Simulation summary

According to DFT-HSE06, a neutral C interstitial in Mo3Ni2N (space group P4132) (24-atom cell) (remark: doubtful: the average over energy may be far from the value at the Fermi level itself, and can even change the other way) has an average DOS within approximately ±0.4 eV of the Fermi level of 0.351 states/eV per atom.